At the DFT-r2SCAN level, LiSr3IrO6 (C2/c) shows an elastic shear modulus of 53.7 GPa, a Young's modulus of 138 GPa, a Poisson's ratio of 0.28, a density of 6.21 g cm⁻³, an incompressibility K of 105 GPa and a universal elastic anisotropy (AU) of 0.14. According to DFT-HSE06, BiRu₂O₇ (I2₁2₁2₁) has a calculated energy band gap of 0.44 eV. According to r2SCAN+rVV10, YTaS4 (C2/c) has an elastic tensor component C44 of 14.0 GPa, an elastic tensor component C55 of 29.0 GPa, an elastic tensor component C66 of 13.1 GPa, an elastic tensor component C15 of 1.1 GPa, an elastic tensor component C25 of 5.8 GPa and an elastic tensor component C35 of 6.8 GPa. According to DFT-r2SCAN, a (010)-oriented Cu₂GaSe₂S surface (Cc) (top layer Cu, then GaSeS) has an isotropic part of the surface stress tensor (positive for tension) of 0.4 N/m. At the r2SCAN with HSE06 band edges level, the Pm_K defect in KHfS₂F (P2₁/m) (in the growth that favours it most) (remark: further charges may be stable) shows a formation energy (EF = Eg/2) of -0.31 eV. At the DFT-r2SCAN level, NaPbF₃ (R3c) shows an average Na Bader charge of 0.90 e, an average Pb Bader charge of 1.57 e and an average F Bader charge of -0.82 e. According to SG4, Sc3Cu2Hg (P4/mmm) has an average volume per atom of 18.1 A^3/atom. According to r2SCAN+rVV10, a film of SrMg₂N₂(0001) on B₆As(0001) has an ideal work of separation of 2.49 J/m^2, a shortest film–substrate distance of 1.36 angstrom and an interface dipole of -2.70 eV. At the r2SCAN+U level, wurtzite cobalt(II) oxide (P6₃mc) shows a Co c-axis RMS displacement at 298 K of 0.092 angstrom, a root-mean-square displacement of cobalt perpendicular to the c axis at 298 K of 0.090 angstrom, an O c-axis RMS displacement at 298 K of 0.093 angstrom and a root-mean-square displacement of oxygen perpendicular to the c axis at 298 K of 0.090 angstrom. At the DFT-r2SCAN level, CaAg₆Sn₂ (P4/mmm) shows a heat of formation of -0.14 eV atom⁻¹. According to DFT-r2SCAN, Cd₂OS (Pnma) has a valence-band separation Ev1 − Ev2 of 0.00 eV. At the r2SCAN+rVV10 level, RbTl₂ZnBr₅ (I4/mcm) shows a principal component of the electric field gradient at the rubidium site of -0.26 ×10²¹ V/m², an asymmetry parameter η of the Rb EFG tensor of 0.00, an absolute value of the nuclear quadrupole coupling constant of rubidium of 0.830 MHz, a highest ν_NQR(Rb) of 0.415 MHz, a principal component of the electric field gradient at the thallium site of -9.49 ×10²¹ V/m² and an asymmetry parameter η of the Tl EFG tensor of 0.27. At the vdW-DF-C09 level, the neutral Seᵢ defect in Sn₄GeSSe₉ (P1) (30-atom cell) shows a calculated gap between the highest occupied and lowest unoccupied levels of 0.000 eV. According to r2SCAN with HSE06 band edges, the Cl_O defect in wolframite-type scandium tantalate (site 4g at 0.24 0.12 0.59, in the growth that favours it most) (remark: further charges may be stable) has a defect formation energy at the valence band maximum (q = +1) of -2.04 eV, a defect formation energy at the valence band maximum (q = 0) of 2.58 eV and a defect formation energy at the valence band maximum (q = -1) of 7.52 eV. According to DFT-HSE06, chalcopyrite BeSiAs₂ has a magnetic moment per atom of 0.00 Bohr magnetons per atom. According to DFT-r2SCAN, B2 YIr (Pm-3m) has a ratio of bulk to shear moduli (K/G) of 2.97, a speed of longitudinal sound waves of 4.12 km/s, a S-wave velocity VS of 1.99 km/s, an average acoustic velocity of 2.23 km/s, a θD of 245 K and a minimum lattice thermal conductivity κ_min of 0.61 W/(m K).